Mn4Al3Si5 (space group No. 99), double counting: fixed, bands: r2scan, kelvin: 600 / r2SCAN+DMFT at 600 K with a fixed double counting / change in resistivity ρ on lowering the assumed scattering rate from Γ to Γ/10: 58 %